Computed values

Formula  Symmetry  Case  measured  Method  Result
triclinic Al2Si2O7  #2  -  Al2Si2O7 (metakaolinite): density 2.6 g/cm³ (298 K)  r2SCAN  mass density 3.22 g/cc; energy above the convex hull of competing phases 35 meV/atom; energy of cohesion 6.43 eV per atom
trigonal HfSeS  #164  -  -  r2SCAN+D4  mass density 6.61 g/cc; energy above the convex hull of competing phases 7 meV/atom
monoclinic PtI2  #12  -  PtI2 (P21/c): density 7.65 g/cm³  r2SCAN+D4  mass density 7.14 g/cc; energy above the convex hull of competing phases 48 meV/atom
cubic NaCa2Cd  #225  -  -  r2SCAN  mass density 2.83 g/cc; energy above the convex hull of competing phases 63 meV/atom; energy of cohesion 1.71 eV per atom; DOS at the Fermi level 1.00 per eV per atom
Tl3CdSbO5  P-1  -  -  r2SCAN+rVV10  mass density 8.32 g/cc; energy above the convex hull of competing phases 15 meV/atom; energy of cohesion 3.75 eV per atom
orthorhombic SnGeI4F4  #65  -  -  r2SCAN+rVV10  mass density 4.79 g/cc; energy above the convex hull of competing phases 116 meV/atom; energy of cohesion 3.09 eV per atom
RbHfZr2I6  P-1  no spin  -  r2SCAN+D3  mass density 5.72 g/cc
Ca2Sb  I4/mmm  -  Ca2Sb (I4mm): density 3.65 g/cm³ (single crystal)  r2SCAN  mass density 3.54 g/cc; energy above the convex hull of competing phases -3 meV/atom; energy of cohesion 3.30 eV per atom